First-principles data

Ti2PtAuIn2 [P-6m2, No. 187] | rSCAN | volume of the conventional unit cell (Z = 1): 107.3 Å³
Ni5Mn2Sb [I4/mmm, No. 139] | r²SCAN | volume of the conventional unit cell (16 atoms): 195.5 Å³
lithium orthoantimonate [I4/mmm, No. 139] | r²SCAN | volume of the conventional unit cell (Z = 2): 145.8 Å³
beta-K2SO4-type cesium selenate | r²SCAN | volume of the conventional unit cell: 611.8 Å³ | number of atoms in the cell: 28
Ti3Pt2NiGe3 [Imm2] | r2SCAN+rVV10 | volume of the conventional unit cell (18 atoms): 297.2 Å³
niobium metal [Fddd, No. 70] | GFN1-xTB (tight binding) | volume of the conventional unit cell: 157.7 Å³ | number of atoms in the cell: 8
Mo8C3P [P422, No. 89] | r2SCAN+rVV10 | volume of the conventional unit cell (12 atoms): 147.4 Å³
CuAg3Br4Cl4 [C2/m, No. 12] | LDA (remark: doubtful) | volume of the conventional unit cell: 542.8 Å³ | number of atoms in the cell: 24
RbAmI6 [P-1, No. 2] | r2SCAN+rVV10 | volume of the conventional unit cell (8 atoms): 338.6 Å³ | volume per atom: 42.33 Å³
MgSc2Ni [P4/mmm, No. 123] | PET-OMat-S (machine-learned potential) | volume of the conventional unit cell (4 atoms): 79.09 Å³ | volume per atom: 19.77 Å³
Mg4Hf4Cu3AgAu4 [P-43m, No. 215] | PET-MAD-S 1.6 (machine-learned potential) | volume of the conventional unit cell (16 atoms): 280.1 Å³
Sc2Au2In3 [C2/m] | r²SCAN | volume of the conventional unit cell: 306.1 Å³ | number of atoms in the cell: 14